Computed values

RuC<sub>4</sub>O<sub>4</sub> (Ibam), mobile holes (h⁺) by HSE06 + spin-orbit coupling => highest power factor over relaxation time (300 K) 12 ×10¹⁰ W/(m K² s), highest power factor over relaxation time (600 K) 22 ×10¹⁰ W/(m K² s), highest power factor over relaxation time (900 K) 29 ×10¹⁰ W/(m K² s)
BaGaF<sub>5</sub> (P2<sub>1</sub>2<sub>1</sub>2<sub>1</sub>), mobile holes (h⁺) by r2SCAN + spin-orbit coupling (remark: The holes are so heavy that they may hop rather than move in bands, which the calculation assumes) => highest power factor over relaxation time (300 K) 7.3 ×10¹⁰ W/(m K² s), highest power factor over relaxation time (600 K) 7.7 ×10¹⁰ W/(m K² s), highest power factor over relaxation time (900 K) 7.5 ×10¹⁰ W/(m K² s)
Sr<sub>6</sub>TeSe<sub>3</sub>S<sub>2</sub> (C2/m), conduction electrons by HSE06 + spin-orbit coupling => highest power factor over relaxation time (300 K) 10 ×10¹⁰ W/(m K² s), highest power factor over relaxation time (600 K) 28 ×10¹⁰ W/(m K² s), highest power factor over relaxation time (900 K) 48 ×10¹⁰ W/(m K² s)
BeTe (F-43m), conduction electrons by HSE06 + spin-orbit coupling => highest power factor over relaxation time (300 K) 11 ×10¹⁰ W/(m K² s), highest power factor over relaxation time (600 K) 31 ×10¹⁰ W/(m K² s), highest power factor over relaxation time (900 K) 62 ×10¹⁰ W/(m K² s)
CH4N3Rb (Pnma), electrons by HSE06 + spin-orbit coupling => highest power factor over relaxation time (300 K) 22 ×10¹⁰ W/(m K² s), highest power factor over relaxation time (600 K) 41 ×10¹⁰ W/(m K² s), highest power factor over relaxation time (900 K) 53 ×10¹⁰ W/(m K² s)
Ba<sub>2</sub>SrTi<sub>3</sub>O<sub>9</sub> (Cmm2), mobile holes (h⁺) by r2SCAN + spin-orbit coupling => highest power factor over relaxation time (300 K) 14 ×10¹⁰ W/(m K² s), highest power factor over relaxation time (600 K) 31 ×10¹⁰ W/(m K² s), highest power factor over relaxation time (900 K) 53 ×10¹⁰ W/(m K² s)
Ca<sub>2</sub>Bi (I4/mmm), conduction electrons by HSE06 + spin-orbit coupling => highest power factor over relaxation time (300 K) 6.7 ×10¹⁰ W/(m K² s), highest power factor over relaxation time (600 K) 14 ×10¹⁰ W/(m K² s), highest power factor over relaxation time (900 K) 25 ×10¹⁰ W/(m K² s)
SmAlGe (I41md), holes by r2SCAN + spin-orbit coupling (remark: The undoped crystal's own electrons and holes change the coefficient by 10 μV/K or more up to 10²⁰ per cm³ at 300 K, up to 10²⁰ at 600 K and up to 10²¹ at 900 K, and the second set's often at heavier doping and lower temperature too. Those values, of which some even have their sign reversed, hang on the overlap, and on giving electrons and holes the same relaxation time. r2SCAN can close a real gap. In the DFT code and without spin-orbit coupling, HSE06 gives these bands no gap) => highest power factor over relaxation time (300 K) 23 ×10¹⁰ W/(m K² s), highest power factor over relaxation time (600 K) 60 ×10¹⁰ W/(m K² s), highest power factor over relaxation time (900 K) 78 ×10¹⁰ W/(m K² s)
tetragonal WSi<sub>2</sub>, mobile holes (h⁺) by HSE06 + spin-orbit coupling => highest power factor over relaxation time (300 K) 0.0052 ×10¹⁰ W/(m K² s), highest power factor over relaxation time (600 K) 0.19 ×10¹⁰ W/(m K² s), highest power factor over relaxation time (900 K) 0.95 ×10¹⁰ W/(m K² s)
Ba<sub>3</sub>LaIrO<sub>6</sub> (R-3c), mobile holes (h⁺) by r2SCAN + spin-orbit coupling (remark: The holes are so heavy that they may hop rather than move in bands, which the calculation assumes) => highest power factor over relaxation time (300 K) 5.7 ×10¹⁰ W/(m K² s), highest power factor over relaxation time (600 K) 4.8 ×10¹⁰ W/(m K² s), highest power factor over relaxation time (900 K) 3.9 ×10¹⁰ W/(m K² s)
Ca<sub>3</sub>InAs<sub>2</sub>N (Immm), conduction electrons by r2SCAN + spin-orbit coupling (remark: The undoped crystal's own electrons and holes change the coefficient by 10 μV/K or more up to 10¹⁸ per cm³ at 300 K, up to 10¹⁹ at 600 K and up to 10²⁰ at 900 K, and the second set's often at heavier doping and lower temperature too. Those values hang on the gap, and on giving electrons and holes the same relaxation time. r2SCAN usually makes a gap too narrow. HSE06 gives these bands a gap of 0.02 eV) => highest power factor over relaxation time (300 K) 4.5 ×10¹⁰ W/(m K² s), highest power factor over relaxation time (600 K) 16 ×10¹⁰ W/(m K² s), highest power factor over relaxation time (900 K) 29 ×10¹⁰ W/(m K² s)
AgInTeSe (Cc), mobile holes (h⁺) by r2SCAN + spin-orbit coupling (remark: The undoped crystal's own electrons and holes change the coefficient by 10 μV/K or more up to 10¹⁸ per cm³ at 600 K and up to 10¹⁹ at 900 K, and the second set's often at heavier doping and lower temperature too. Those values, of which some even have their sign reversed, hang on the gap, and on giving electrons and holes the same relaxation time. r2SCAN usually makes a gap too narrow. HSE06 gives these bands a gap of 0.81 eV) => highest power factor over relaxation time (with a coefficient of at least 100 microvolt per K, 300 K) 5.6 ×10¹⁰ W/(m K² s)